First-principles data

At the HSE06+D3 level, carbon disulfide [P4_2/mnm] (under an applied pressure of 2 GPa) shows a theoretical smallest direct gap of 3.510 eV.

At the HSE06 level, Ba2O7Sn2Sr [I4/mmm] (under an applied pressure of 5 GPa) (remark: doubtful) shows a hole mass (harmonic mean over directions) of 2.386 m_e.

At the r2SCAN level, CaPt2Si2 [I4/mmm] shows a states at the Fermi level of 0.47 per eV per atom.

According to r2SCAN, KScSeS [R3m] has a rms displacement at 298 K (S, c) of 0.092 Å and a rms displacement at 298 K (S, perpendicular to c) of 0.090 Å.

According to r2SCAN+U, O9Pb2V3 [P1] has an elastic constant (C44) of 31.0 GPa, an elastic constant (C55) of 32.2 GPa, an elastic constant (C66) of 31.3 GPa, an elastic constant (C14) of 9.4 GPa, an elastic constant (C15) of 4.2 GPa and an elastic constant (C16) of 22.4 GPa.

At the r2SCAN shifted to the HSE06 gap level, BaN2Ta [Cmce] shows a refractive index at long wavelengths of 4.30, an electronic permittivity of 18.5, a refractive index at 589 nm of 1.83, a birefringence at long wavelengths of 2.782, a birefringence at 589 nm of 1.530 and an onset of direct absorption at 1 per μm of 0.58 eV.

According to r2SCAN + SOC, electrons in Cu2ZnSnS4 [I-4] (remark: The undoped crystal's own electrons and holes change the coefficient by 10 μV/K or more up to 10¹⁸ per cm³ at 600 K and up to 10¹⁹ at 900 K, and the second set's often at heavier doping and lower temperature too. Those values hang on the gap, and on giving electrons and holes the same relaxation time. r2SCAN usually makes a gap too narrow. HSE06 gives these bands a gap of 1.32 eV) has a Seebeck coefficient at 900 K (doping 1e+18 per cm³) of -197 μV/K, a Seebeck coefficient at 900 K (doping 1e+19 per cm³) of -224 μV/K and a Seebeck coefficient at 900 K (doping 1e+20 per cm³) of -137 μV/K.

At the r2SCAN level, potassium trifluoroargentate(II) [Pnma] shows a mean phonon frequency (K) of 114 cm-1, a mean phonon frequency (Ag) of 157 cm-1 and a mean phonon frequency (F) of 220 cm-1.

At the PBEsol level, pyrite-type zinc peroxide (under uniaxial strain of +3% in the [111] direction) shows a theoretical smallest direct gap of 2.245 eV.

According to r2SCAN, Cu2MnCr3Se8 [R-3m] has a vibrational free energy (50 K) of 31 meV/atom, a vibrational free energy (100 K) of 28 meV/atom, a vibrational free energy (200 K) of 10 meV/atom, a vibrational free energy (298 K) of -19 meV/atom, a vibrational free energy (600 K) of -151 meV/atom and a vibrational free energy (1000 K) of -385 meV/atom.

At the r2SCAN level, CrKSe2 [R3m] shows an electron density of states mass of 1.1 m_e, an effective density of conduction states at 300 K of 2.8e+19 per cm³, a distance to the next conduction band of its spin of 0.80 eV, a distance to the conduction bottom of the other spin of 0.83 eV, a hole mass of 2.5 m_e and a hole density of states mass of 3.9 m_e.

According to r2SCAN+rVV10, a hexagonal Ru(0001)/rhombohedral Sr3P2O8(0001) stack has a shortest distance across of 2.86 Å and an interface dipole of 2.81 eV.

According to HSE06, Al3F12Fr2K [R-3m] has a theoretical band gap of 8.98 eV.

At the r2SCAN level, GaNOZn [Pca2_1] shows a highest phonon frequency of 718 cm-1, a highest longitudinal phonon frequency at gamma of 716 cm-1, a mean phonon frequency of 369 cm-1, a Debye temperature of the mean phonon frequency of 708 K, a widest phonon gap of 40 cm-1 and a zero point energy of 68.6 meV/atom.

At the HSE06 level, Ga3AlN2As2 [Pmm2] (remark: doubtful: it includes the strain energy of another functional's geometry) shows a formation energy of -0.27 eV per atom.

According to r2SCAN, GeLaRh [I4_1md] has a resistivity from phonons at 300 K (in the basal plane) of 189.3 μΩ cm, a resistivity from phonons at 300 K (along c) of 138.0 μΩ cm, an electron-phonon coupling constant λ of 1.295 and an electrons' mean free path at 300 K of 2.486 nm.